In3AgAu2Ca3 [#189], (10-10) surface plane, film thickness 20.5 Å by GGA-PBEsol => surface energy σ 1.0 J/m2
BaRhBiO6 [P312], (11-20) surface, 5.4 Å film by r²SCAN (remark: doubtful: it includes the strain energy of another functional's geometry) => surface energy σ 0.7 J/m2
NbAg2SbO6 [#5], (001) surface plane by r²SCAN => surface energy σ 0.2 J/m2
LuPS4 [#14], (110) surface plane, terminated by S over 2 S by r2SCAN+rVV10 => surface energy σ 0.3 J/m2
MgAg3In3 [R-3], (0001) surface, 11.1 Å film by r²SCAN => surface energy σ 0.9 J/m2
6H-SiC, (10-11) surface plane by r²SCAN (remark: may be polar) => surface energy σ 3.5 J/m2; vs experimental value: SiC (hexagonal, P63mc): mean surface energy = 3 J/m²
Pa2ZnSi2 [P4/mbm], (110) surface by r²SCAN => surface energy σ 1.6 J/m2
MnHfSi [#62], (101) surface plane by r²SCAN => surface energy σ 2.4 J/m2
Ti3Ru2 [P4/mmm], (101) surface, 9.0 Å film by GGA-PBEsol => surface energy σ 2.9 J/m2
Be5CN2 [#166], (01-12) surface plane by r²SCAN => surface energy σ 1.1 J/m2
Cr3V [#63], (001) surface plane, film thickness 8.1 Å by r2SCAN+rVV10 => surface energy σ 3.7 J/m2
CsSbS2 [#14], (100) surface plane, terminated by Cs over S by r2SCAN+rVV10 => surface energy σ 0.3 J/m2